compound	symmetry	system	method	result	observed
Al12 Cr1	No. 204	-	HSE06	N(E) within ~0.4 eV of EF 0.300 states/eV per atom	-
Mg2 O8 Ti3	No. 186	Mn at the Mg position, site 2b at 1/3 2/3 0.39	r2SCAN with HSE06 band edges	trap level Et − Ev (+2/+1) 2.92 eV; trap depth Ec − Et (+2/+1) 1.47 eV	-
indium monosulfide	No. 194	at 2 GPa	GLLB-SC	computed E_gap 1.81 eV	InS (β, orthorhombic, Pnnm) at ambient pressure: band gap = 2.07 eV (indirect)
Ge2 S1 Se1	No. 26	-	Boltzmann equation in r2SCAN+D4	relative coherence contribution to the lattice thermal conductivity at 300 K (BTE, r2SCAN) 2.00 %; BTE-calculated mean phonon thermal conductivity κph at 300 K using the r²SCAN functional 4.92 W/(m K); mode-averaged phonon linewidth normalized by frequency at 300 K in r2SCAN with van der Waals corrections 1.2 %; lowest principal lattice thermal conductivity at 300 K from the phonon Boltzmann equation with r2SCAN force constants 1.62 W/(m K); r2SCAN+rVV10 anisotropy ratio (max/min) of the lattice thermal conductivity at 300 K 5.98	-